Simulation summary

r²SCAN run on Ti2WSi6 (space group C222) finished: energy above hull = 4 meV/atom, cohesive energy = 5.50 eV/atom, states at Fermi level = 0.25 per eV per atom, unenhanced Sommerfeld coefficient = 5.31 mJ/(mol K²), density = 6.04 g/cm³, formation energy with spin-orbit coupling = -0.457 eV/atom
r2SCAN+U run on Ni5(SeO3)4Br2 (space group P-1, triclinic) finished: isochoric heat capacity (50 K) = 94 J/(mol K), isochoric heat capacity (100 K) = 223 J/(mol K), isochoric heat capacity (200 K) = 370 J/(mol K), isochoric heat capacity (298 K) = 446 J/(mol K), isochoric heat capacity (600 K) = 531 J/(mol K), isochoric heat capacity (1000 K) = 557 J/(mol K)